When tetragonal Zr2Pd2AlBi in I-42d, tetragonal is calculated with DFT (r2SCAN), the electron DOS effective mass is 0.80 m_e, the NC (300 K) is 1.8e+19 cm⁻³, the energy separation to the next conduction band is 0.00 eV, the hole effective mass mh* is 1.4 m_e, the m*_DOS,h is 5.0 m_e and the Nv at 300 K is 2.8e+20 cm⁻³.

We ran DFT (r2SCAN) on monoclinic Sr3La4O9 in Cc, monoclinic and found that its electron DOS effective mass is 2.5 m_e, its NC (300 K) is 1e+20 cm⁻³, its energy separation to the next conduction band is 0.01 eV, its hole effective mass mh* is 3.8 m_e, its m*_DOS,h is 5.8 m_e and its Nv at 300 K is 3.5e+20 cm⁻³.

We ran DFT (r2SCAN) on cubic MgHfIrAl in F-43m, cubic and found that its electron DOS effective mass is 2.7 m_e, its NC (300 K) is 1.1e+20 cm⁻³, its energy separation to the next conduction band is 0.60 eV, its hole effective mass mh* is 0.83 m_e, its m*_DOS,h is 3.6 m_e and its Nv at 300 K is 1.7e+20 cm⁻³.

When orthorhombic CaTiN2 in Pna21, orthorhombic is calculated with DFT (r2SCAN), the electron DOS effective mass is 2.2 m_e, the NC (300 K) is 8.3e+19 cm⁻³, the energy separation to the next conduction band is 0.06 eV, the hole effective mass mh* is 1.1 m_e, the m*_DOS,h is 1.1 m_e and the Nv at 300 K is 2.8e+19 cm⁻³.

We ran r2SCAN+rVV10 on monoclinic C12H17NO4S in P21, monoclinic and found that its electron DOS effective mass is 5.3 m_e, its NC (300 K) is 3.1e+20 cm⁻³, its energy separation to the next conduction band is 0.00 eV, its hole effective mass mh* is 11 m_e, its m*_DOS,h is 8.8 m_e and its Nv at 300 K is 6.6e+20 cm⁻³.

We ran DFT (r2SCAN) on orthorhombic K2PbGeO4 in Pmn21, orthorhombic and found that its electron DOS effective mass is 1.2 m_e, its NC (300 K) is 3.3e+19 cm⁻³, its energy separation to the next conduction band is 0.00 eV, its hole effective mass mh* is 1.1 m_e, its m*_DOS,h is 5.1 m_e and its Nv at 300 K is 2.9e+20 cm⁻³.

We ran r2SCAN+rVV10 on cubic Cs2AgErCl6 in Fm-3m, cubic and found that its electron DOS effective mass is 0.38 m_e, its NC (300 K) is 5.8e+18 cm⁻³, its energy separation to the next conduction band is 0.33 eV, its hole effective mass mh* is 1.1 m_e, its m*_DOS,h is 8.9 m_e and its Nv at 300 K is 6.7e+20 cm⁻³.

We ran DFT (r2SCAN) on trigonal PdRuF6 in P-31c, trigonal and found that its electron DOS effective mass is 10 m_e, its NC (300 K) is 8.1e+20 cm⁻³, its energy separation to the next conduction band of the same spin is 0.00 eV, its hole effective mass mh* is 5.0 m_e, its m*_DOS,h is 8.7 m_e and its Nv at 300 K is 6.4e+20 cm⁻³.

We ran DFT (r2SCAN) on triclinic FeGeSi30 in P1, triclinic and found that its electron DOS effective mass is 3.2 m_e, its NC (300 K) is 1.5e+20 cm⁻³, its energy separation to the next conduction band is 0.03 eV, its hole effective mass mh* is 0.37 m_e, its m*_DOS,h is 0.78 m_e and its Nv at 300 K is 1.7e+19 cm⁻³.

When rhombohedral PuHBrCl in R3m, rhombohedral is calculated with r2SCAN+rVV10, the electron DOS effective mass is 23 m_e, the NC (300 K) is 2.7e+21 cm⁻³, the energy separation to the next conduction band of the same spin is 0.00 eV, the hole effective mass mh* is 34 m_e, the m*_DOS,h is 18 m_e and the Nv at 300 K is 1.9e+21 cm⁻³.

We ran r2SCAN+rVV10 on cubic C8H24Cl6N2Re in Fm-3m, cubic and found that its electron DOS effective mass is 14 m_e, its NC (300 K) is 1.3e+21 cm⁻³, its energy separation to the next conduction band of the same spin is 0.00 eV, its energy separation to the opposite-spin conduction band minimum is 1.24 eV, its m*_DOS,h is 22 m_e and its Nv at 300 K is 2.6e+21 cm⁻³.

When K3BiCd2O6 in C2/m is calculated with DFT (r2SCAN), the electron DOS effective mass is 0.41 m_e, the NC (300 K) is 6.6e+18 cm⁻³, the energy separation to the next conduction band is 3.16 eV, the hole effective mass mh* is 3.7 m_e, the m*_DOS,h is 8.1 m_e and the Nv at 300 K is 5.7e+20 cm⁻³.

When Ni3P2Se8 in P-3m1 is calculated with r2SCAN+rVV10, the electron DOS effective mass is 0.55 m_e, the NC (300 K) is 1e+19 cm⁻³, the energy separation to the next conduction band is 0.88 eV, the hole effective mass mh* is 1.8 m_e, the m*_DOS,h is 3.9 m_e and the Nv at 300 K is 1.9e+20 cm⁻³.

We ran DFT (r2SCAN) on trigonal Rb3Na2RhF9 in P-3m1, trigonal and found that its electron DOS effective mass is 23 m_e, its NC (300 K) is 2.7e+21 cm⁻³, its energy separation to the next conduction band of the same spin is 2.26 eV, its hole effective mass mh* is 8.8 m_e, its m*_DOS,h is 16 m_e and its Nv at 300 K is 1.6e+21 cm⁻³.

We ran r2SCAN+rVV10 on monoclinic RbK5O3 in C2/m, monoclinic and found that its electron DOS effective mass is 0.41 m_e, its NC (300 K) is 6.7e+18 cm⁻³, its energy separation to the next conduction band is 1.71 eV, its hole effective mass mh* is 4.9 m_e, its m*_DOS,h is 11 m_e and its Nv at 300 K is 8.9e+20 cm⁻³.

When monoclinic K2Ni(CO3)2·4H2O in P21/c, monoclinic is calculated with r2SCAN+U+rVV10, the electron DOS effective mass is 15 m_e, the NC (300 K) is 1.5e+21 cm⁻³, the energy separation to the next conduction band of the same spin is 0.00 eV, the energy separation to the opposite-spin conduction band minimum is 0.58 eV, the hole effective mass mh* is 18 m_e and the m*_DOS,h is 11 m_e.

We ran r2SCAN+rVV10 on rhombohedral SrAcAsSe in R3m, rhombohedral and found that its electron DOS effective mass is 0.93 m_e, its NC (300 K) is 2.2e+19 cm⁻³, its energy separation to the next conduction band is 2.51 eV, its hole effective mass mh* is 0.87 m_e, its m*_DOS,h is 1.4 m_e and its Nv at 300 K is 4.2e+19 cm⁻³.

We ran DFT (r2SCAN) on monoclinic BaZrSi2O7 in C2, monoclinic and found that its electron DOS effective mass is 3.1 m_e, its NC (300 K) is 1.4e+20 cm⁻³, its energy separation to the next conduction band is 0.19 eV, its hole effective mass mh* is 3.4 m_e, its m*_DOS,h is 7.7 m_e and its Nv at 300 K is 5.3e+20 cm⁻³.

When triclinic C15H9NO6 in P-1, triclinic is calculated with r2SCAN+rVV10, the electron DOS effective mass is 17 m_e, the NC (300 K) is 1.8e+21 cm⁻³, the energy separation to the next conduction band is 0.04 eV, the hole effective mass mh* is 5.1 m_e, the m*_DOS,h is 5.0 m_e and the Nv at 300 K is 2.8e+20 cm⁻³.

When triclinic C13H10N2O3 in P-1, triclinic is calculated with r2SCAN+rVV10, the electron DOS effective mass is 3.1 m_e, the NC (300 K) is 1.4e+20 cm⁻³, the energy separation to the next conduction band is 0.14 eV, the hole effective mass mh* is 10 m_e, the m*_DOS,h is 7.2 m_e and the Nv at 300 K is 4.9e+20 cm⁻³.

We ran r2SCAN+rVV10 on triclinic C10H8N2O7P2Sn3 in P-1, triclinic and found that its electron DOS effective mass is 3.5 m_e, its NC (300 K) is 1.6e+20 cm⁻³, its energy separation to the next conduction band is 0.02 eV, its hole effective mass mh* is 1.7 m_e, its m*_DOS,h is 4.6 m_e and its Nv at 300 K is 2.5e+20 cm⁻³.

When trigonal CsNiRuBr6 in P312, trigonal is calculated with r2SCAN+U+rVV10, the electron DOS effective mass is 8.7 m_e, the NC (300 K) is 6.4e+20 cm⁻³, the energy separation to the next conduction band of the same spin is 1.15 eV, the hole effective mass mh* is 11 m_e, the m*_DOS,h is 8.9 m_e and the Nv at 300 K is 6.6e+20 cm⁻³.

When orthorhombic FePaF6 in Immm, orthorhombic is calculated with r2SCAN+U, the electron DOS effective mass is 8.9 m_e, the NC (300 K) is 6.7e+20 cm⁻³, the energy separation to the next conduction band of the same spin is 0.01 eV, the energy separation to the opposite-spin conduction band minimum is 0.04 eV, the m*_DOS,h is 33 m_e and the Nv at 300 K is 4.8e+21 cm⁻³.

We ran r2SCAN+rVV10 on triclinic RbAmI6 in P-1, triclinic and found that its electron DOS effective mass is 2.9 m_e, its NC (300 K) is 1.3e+20 cm⁻³, its energy separation to the next conduction band of the same spin is 1.15 eV, its energy separation to the opposite-spin conduction band minimum is 1.17 eV, its hole effective mass mh* is 1.2 m_e and its m*_DOS,h is 1.6 m_e.

We ran r2SCAN+U+rVV10 on monoclinic Fr4CoO4 in C2/m, monoclinic and found that its electron DOS effective mass is 13 m_e, its NC (300 K) is 1.2e+21 cm⁻³, its energy separation to the next conduction band of the same spin is 0.18 eV, its hole effective mass mh* is 25 m_e, its m*_DOS,h is 14 m_e and its Nv at 300 K is 1.3e+21 cm⁻³.

When CaV4O8 in Cm is calculated with r2SCAN+U, the electron DOS effective mass is 4.2 m_e, the NC (300 K) is 2.1e+20 cm⁻³, the energy separation to the next conduction band of the same spin is 0.11 eV, the hole effective mass mh* is 11 m_e, the m*_DOS,h is 11 m_e and the Nv at 300 K is 8.6e+20 cm⁻³.

When triclinic K2Cu2Cl7 in P-1, triclinic is calculated with r2SCAN+rVV10, the electron DOS effective mass is 4.2 m_e, the NC (300 K) is 2.2e+20 cm⁻³, the energy separation to the next conduction band of the same spin is 0.12 eV, the hole effective mass mh* is 2.7 m_e, the m*_DOS,h is 8.1 m_e and the Nv at 300 K is 5.8e+20 cm⁻³.

We ran DFT (r2SCAN) on monoclinic Cu2MnSnSe3S in Cm, monoclinic and found that its electron DOS effective mass is 0.12 m_e, its NC (300 K) is 1.1e+18 cm⁻³, its energy separation to the next conduction band of the same spin is 1.18 eV, its hole effective mass mh* is 1.1 m_e, its m*_DOS,h is 1.7 m_e and its Nv at 300 K is 5.6e+19 cm⁻³.

We ran r2SCAN+rVV10 on Tl2CaCeSe4 in P2/m and found that its electron DOS effective mass is 19 m_e, its NC (300 K) is 2.2e+21 cm⁻³, its energy separation to the next conduction band is 0.01 eV, its hole effective mass mh* is 0.68 m_e, its m*_DOS,h is 0.79 m_e and its Nv at 300 K is 1.8e+19 cm⁻³.

We ran DFT (r2SCAN) on monoclinic Li2Ca2IrO6 in C2/m, monoclinic and found that its electron DOS effective mass is 13 m_e, its NC (300 K) is 1.2e+21 cm⁻³, its energy separation to the next conduction band of the same spin is 0.02 eV, its hole effective mass mh* is 12 m_e, its m*_DOS,h is 9.2 m_e and its Nv at 300 K is 7e+20 cm⁻³.

We ran DFT (r2SCAN) on KYHg2F8 in Pmmm and found that its electron DOS effective mass is 0.56 m_e, its NC (300 K) is 1.1e+19 cm⁻³, its energy separation to the next conduction band is 1.74 eV, its hole effective mass mh* is 12 m_e, its m*_DOS,h is 15 m_e and its Nv at 300 K is 1.4e+21 cm⁻³.

When Ba2NbMoO6 in Fm-3m is calculated with r2SCAN+U, the electron DOS effective mass is 1.6 m_e, the NC (300 K) is 5.1e+19 cm⁻³, the energy separation to the next conduction band of the same spin is 0.76 eV, the hole effective mass mh* is 1.6 m_e, the m*_DOS,h is 3.1 m_e and the Nv at 300 K is 1.4e+20 cm⁻³.